With r2SCAN, we obtain for orthorhombic Ag5 Sc6 Sn1 (space group No. 71) an interband ε2 (0.5 eV) of 53, an interband ε2 (0.75 eV) of 18, an interband ε2 (1 eV) of 16, an interband ε2 (1.25 eV) of 14, an interband ε2 (1.5 eV) of 12 and an interband ε2 (2 eV) of 10.